Computed values

Formula	Space group	Case	Theory	Remark	Resistivity at 600 K by DMFT [μΩ cm]	Paramagnet's Seebeck coefficient at 600 K by DMFT [μV/K]
TiTa6MnFe8Sb8	F-43m	double counting: fixed, bands: r2scan, kelvin: 600	r²SCAN+DMFT at 600 K with a fixed double counting, paramagnetic, with an assumed rate for phonons	with mostly assumed scattering	557	115